With r²SCAN+rVV10, we obtain for SrIrH7 (P21/m) a magnetic moment of 0.00 μB/formula unit.

Calculations on Ag3SI (R3) with r²SCAN+rVV10 yield a magnetic moment of 0.00 μB/formula unit.

With DFT (r2SCAN), we obtain for monoclinic Na3Pu2TiS6 (No. 12) a total spin moment of 11.00 μB per formula unit.

With DFT (r2SCAN), we obtain for TlCu(SeO4)(OH) (P21/m) a total moment μ_tot of 0.00 μB per formula unit.

With PBE+D3, we obtain for B2 zirconium cobalt (remark: in its own antiferromagnetic order) a net magnetic moment of 0.00 μB per formula unit.

Calculations on RbMnSnBr5 (C2/c) with r²SCAN+U+rVV10 yield a total magnetic moment of 0.00 μB/formula unit.

Calculations on ZrTaCN (P4/nmm) with DFT (r2SCAN) yield a total spin moment of 0.00 μB per formula unit.

With DFT-PBE, we obtain for orthorhombic Rh2Te (No. 62) a total spin moment of 0.00 μB/formula unit.

With mBEEF, we obtain for MnGaSn (I4mm) a total spin moment per formula unit of 0.00 μB.

Calculations on tetragonal CeIr4Be4 (No. 137) with DFT (r2SCAN) yield a total magnetic moment of 0.00 μB per formula unit.

With DFT-PBEsol, we obtain for orthorhombic Ru3Co (No. 71) (remark: another spin order may be lower) a magnetic moment of 1.14 μB per formula unit.

Calculations on Gd4Pt2N (Fd-3m) with DFT (r2SCAN) yield a total spin moment of 29.84 μB per formula unit.

Calculations on orthorhombic CoRuRh4 (No. 47) with DFT (r2SCAN) yield a net magnetic moment of 0.00 μB/formula unit.

With r²SCAN+rVV10, we obtain for tetragonal FePbAs (No. 129) a magnetic moment of 2.98 μB/formula unit.

With DFT (r2SCAN), we obtain for BaSc19As13S7 (Pmmm) a magnetic moment of 0.00 μB/formula unit.

Calculations on monoclinic LiGdYbS3 (No. 12) with DFT (r2SCAN) yield a total spin moment per formula unit of 0.00 μB.

Calculations on monoclinic Hf4Co2Cd2In3 (No. 10) with DFT (r2SCAN) yield a magnetic moment of 0.00 μB per formula unit.

With TPSS, we obtain for cubic KAc2OsSe6 (No. 225) (remark: another spin order may be lower) a magnetic moment of 2.81 μB/formula unit.

With HSE06+D3(BJ), we obtain for monoclinic VCdBr4 (No. 12) (remark: other calculations of this phase find no net moment) a magnetic moment per formula unit of 3.0 μB.

With DFT-PBE, we obtain for monoclinic HfTi2VO8 (No. 8) (remark: another spin order may be lower) a total magnetic moment per formula unit of 1.00 μB.

Calculations on tetragonal MnFe4Co4Ni (No. 99) with DFT-PBEsol (remark: another spin order may be lower) yield a magnetic moment of 14.41 μB/formula unit.

Calculations on anatase hafnium oxide with DFT (r2SCAN) yield a magnetic moment per formula unit of 0.00 μB.

Calculations on monoclinic MgBeAl2Si2N6 (No. 4) with DFT (r2SCAN) yield a magnetic moment per formula unit of 0.00 μB.

With DFT-PBEsol, we obtain for tetragonal Mn2FeGa3 (No. 123) (remark: other calculations of this phase find no net moment) a magnetic moment per formula unit of 2.02 μB.

With DFT (r2SCAN), we obtain for WMoCo5Ir (Amm2) (remark: another spin order may be lower) a net magnetic moment of 3.68 μB/formula unit.

With DFT (r2SCAN), we obtain for monoclinic Rb3ScTe3 (No. 12) a net magnetic moment of 0.00 μB per formula unit.

With rVV10, we obtain for rhombohedral Mn2SSe2 (No. 166) a magnetic moment of 7.56 μB/formula unit.

Calculations on SmO (Fm-3m) with DFT (LDA) (remark: another spin order may be lower) yield a net moment of 5.77 μB/formula unit.

With DFT (r2SCAN), we obtain for Cs3Ag2O4 (Cmcm) a total spin moment of 0.00 μB/formula unit.

Calculations on Pb2GeO4 (P42/mbc) with DFT (r2SCAN) yield a magnetic moment per formula unit of 0.00 μB.

With DFT-PBE, we obtain for rhombohedral IrTe6Br3 (No. 167) a magnetic moment of 0.00 μB/formula unit.

With RS-DDH, we obtain for Gd4O4SeS (C2/m) (remark: another spin order may be lower) a total spin moment per formula unit of 28.0 μB.